Computed values

crystal & space group & method & remark & computed band gap [eV] \\
\hline
TmGaO3 & P63/mmc & HSE06 & 4f levels left out & 4.5 \\